- WMoO6 [P1]: r²SCAN net moment 0.00 μB/formula unit
- CeCdPO [R-3m]: BEEF-vdW (remark: another spin order may be lower) total magnetic moment 1.0 μB/formula unit
- Fe6CoNiB8 [C2]: GGA-PBEsol (remark: another spin order may be lower) net magnetic moment 7.20 μB per formula unit
- AlNbO4 (aluminium niobate) [P6422]: GGA-PBE net magnetic moment per formula unit 0.00 μB
- Rb2TcF6 [P-3m1]: r²SCAN total spin moment 0.00 μB per formula unit
- ZnYPO [R-3m]: r²SCAN magnetic moment 0.00 μB per formula unit
- Ni2Cu3 [R-3m]: r²SCAN total spin moment 0.69 μB/formula unit
- GaNiMn2N [P4/mmm]: r²SCAN (remark: other calculations of this phase find no net moment) magnetic moment per formula unit 5.34 μB
- NaRb2AsF6 [Fm-3m]: r²SCAN magnetic moment 0.00 μB/formula unit
- BaMn2O(PO4)2 [C2]: r²SCAN+U (remark: the magnetic order is undecided) total magnetic moment 8.00 μB/formula unit
- MgBiBa2O6 [Fm-3m]: r²SCAN total magnetic moment per formula unit 1.0 μB
- 2H-SnS2 [P-3m1]: r²SCAN total spin moment per formula unit 0.00 μB
- V3H4 [Fd-3m]: r²SCAN net magnetic moment 1.35 μB/formula unit
- LuNiIrB2 [I-4m2]: r²SCAN total magnetic moment per formula unit 0.00 μB
- Ni9La2Mg [R3m]: GGA-PBE magnetic moment per formula unit 1.57 μB
- CdSbO3 [R3]: r²SCAN+rVV10 total spin moment 0.00 μB/formula unit
- Fr4IBr3 [Im-3m]: r²SCAN+rVV10 net magnetic moment 0.00 μB per formula unit
- Ca2NiSi2 [Cmcm]: r²SCAN total magnetic moment 0.00 μB per formula unit
- CsGa4O4H3F8 [P1]: r²SCAN magnetic moment 0.00 μB per formula unit
- NiCoFe2Pt [P4mm]: HISS (remark: another spin order may be lower) net magnetic moment 9.37 μB/formula unit
- ReCsCl6 [R-3]: r²SCAN+D3(BJ)-ATM total magnetic moment per formula unit 2.0 μB
- WIrB6 [R3m]: GGA-PBE total magnetic moment 0.00 μB per formula unit
- Bi2Sn3In2 [Pnnm]: r²SCAN+rVV10 net magnetic moment per formula unit 0.00 μB
- Co6Ca2BaO12 [P-6]: r²SCAN total spin moment per formula unit 0.00 μB